Computed values

BaTeO3 (space group R3m) was studied in r²SCAN, where its electron band mass equals 0.64 m₀.
ordered Ga0.25Al0.75N (space group I-42m, No. 121) was studied in PBEsol (remark: doubtful), where its electron band mass equals 0.38 m₀.
Within r²SCAN, ordered Ga0.5Al0.5N (space group R3m, No. 160) is found to have an electron band mass of 0.24 m₀.
Within r²SCAN, KLiIn2Sb2 (space group P3m1, No. 156) is found to have an electron band mass of 0.07 m₀.
Within PBE, antiperovskite Ca3NSb is found to have an electron band mass of 0.15 m₀.
zinc(II) oxide (space group F-43m, No. 216) (at 6 GPa) was studied in PBEsol, where its electron band mass equals 0.13 m₀. When ZnO (hexagonal (C6v), P63mc) at ambient pressure is measured, the electron mass is 0.28 m_e (single crystal).
Within PBE+D4, AlBN2 (space group P3m1, No. 156) (-1.5% uniaxial strain along [1-100]) (remark: doubtful) is found to have an electron band mass of 0.50 m₀.
A sheet of Ga2TeS was studied in PBE, where its electron band mass equals 0.20 m₀.
B2NP (space group P3m1, No. 156) (-0.75% biaxial strain in the (0001) plane) was studied in GFN1-xTB (tight binding), where its electron band mass equals 0.83 m₀.
antifluorite disodium oxide was studied in PBE+D3, where its electron band mass equals 0.33 m₀.
α-Zr2N2S (+2% biaxial strain in the (0001) plane, other dimensions held) was studied in LDA, where its electron band mass equals 0.44 m₀.
Within PBEsol, zinc-blende SiGe (space group F-43m) is found to have an electron band mass of 0.26 m₀.